DFT results

* fayalite (Fe$_{2}$SiO$_{4}$), (010) facet, on: cation: r2SCAN+U adsorption energy of H2O on a metal or metalloid ion -0.97 eV, adsorption energy of NH3 on a metal or metalloid ion -1.21 eV, adsorption energy of H2O on a metal or metalloid ion less that of NH3 0.24 eV
* (01-12) Mn$_{3}$WO$_{6}$ surface (R-3, #148), on: cation: r2SCAN+U (remark: with the H2O split) adsorption energy of H2O on a metal or metalloid ion -1.75 eV, adsorption energy of CO on a metal or metalloid ion less that of H2O 1.19 eV